Simulation summary

Compound  Space group  Method  Remark  Result
CaAl2Si2  P-3m1  HSE06 with spin–orbit coupling  -  undoped Seebeck coefficient (300 K) -41 μV/K; undoped Seebeck coefficient (600 K) -50 μV/K; undoped Seebeck coefficient (900 K) -51 μV/K
YSbS3  P2_1/m  r2SCAN+rVV10 and r2SCAN  -  strongest infrared line 195 cm-1; strongest infrared line's intensity 774 km/mol; total infrared intensity 3380 km/mol; highest polar longitudinal frequency 332 cm-1
Cr5NiPt2N2  I4/mmm  r2SCAN  -  net moment 1.36 μB per atom
Ca4Sn8Bi5Sb3  Cm  PBEsol  -  computed band gap 0.00 eV
CdI2-type SiS2  -  vdW-DF3-opt2  -  computed smallest direct gap 1.927 eV
V8MoCr2  C2/m  r2SCAN  -  density 6.94 g/cm³
Co9FeO20  P-1  r2SCAN+U+rVV10  -  mean electron mass 29.00 electron masses
film of ThRh3(110) on YbPd(110)  -  r2SCAN+rVV10  -  work of separation 3.33 J/m²; shortest distance across 2.64 Å; contact potential 0.993 eV
LaPtGe  I4_1md  r2SCAN  -  compliances at 0 K (S11 + S12) 7.92 1/TPa; compliances at 0 K (S13) -4.01 1/TPa; compliances at 0 K (S33) 9.66 1/TPa
Ba2CaRuO6  Fm-3m  r2SCAN  -  shear modulus 60.2 GPa; Young's modulus 155 GPa; Poisson ratio 0.29; density 5.85 g/cm³; universal anisotropy index 0.17
CsRbAl2F8  R-3  r2SCAN  -  energy above hull 112 meV/atom; cohesive energy 4.84 eV/atom; density 3.05 g/cm³
Cs6OTeS  P3m1  r2SCAN+D4  -  highest zone-centre vibration of the computed cell 232.6 cm⁻¹
LaRh2Bi2  P2_1/m  r2SCAN  -  states at the Fermi level 0.64 per eV per atom
Pd3InAl  P2_1/m  r2SCAN  -  quadrupole coupling size (Al) 11.0 MHz; highest NQR line (Al) 3.25 MHz
CaCu3Si2  P6_3/mmc  BEEF-vdW  doubtful: it includes the strain energy of another functional's geometry  energy of formation -0.19 eV per atom
BaPtAsO6  P312  r2SCAN  -  reflectance (450 nm) 13 %; reflectance (550 nm) 12 %; reflectance (633 nm) 16 %; reflectance (650 nm) 17 %